LaSbSe (C2/m); r2SCAN+rVV10; bulk modulus K: 68 GPa
Y2ZnTe4 (Pnma); r2SCAN+rVV10; bulk modulus K: 44 GPa
orthorhombic platinum germanide Pt3Ge2 (No. 62); r2SCAN meta-GGA; bulk modulus K: 186 GPa
cobaltomenite (CoSeO3·2H2O); r2SCAN+U; bulk modulus K: 52 GPa
orthorhombic BaAl2Te2Se2 (No. 66); r2SCAN+rVV10; bulk modulus K: 28 GPa
orthorhombic Ni-Pd-Pt compound Ni4PdPt (No. 47); r2SCAN meta-GGA; bulk modulus K: 211 GPa
orthorhombic LaTaO4 (lanthanum orthotantalate) (No. 33); r2SCAN meta-GGA; bulk modulus K: 154 GPa
NiRu2Te6 (P-3); r2SCAN meta-GGA; bulk modulus K: 89 GPa
tetragonal Hf2TiSiO8 (No. 119); PET-OMAD-S (machine-learned potential); bulk modulus K: 216 GPa
Cs2ThSnS4 (P2/m); DFT (PBEsol); bulk modulus K: 40 GPa
YbZnIn (P63/mmc); r2SCAN meta-GGA; bulk modulus K: 54 GPa
La3Ni3Zn (Cmcm); r2SCAN+rVV10; bulk modulus K: 73 GPa
NaZn6Mo16TcO56 (P1); r2SCAN meta-GGA; bulk modulus K: 13 GPa
hexagonal calcium copper arsenide CaCuAs (No. 194); r2SCAN meta-GGA; bulk modulus K: 71 GPa
BiAsTe3 (P21/m); PET-OMAD-S (machine-learned potential); bulk modulus K: 27 GPa
triclinic C24H40O2 (No. 2); r2SCAN+rVV10; bulk modulus K: 12 GPa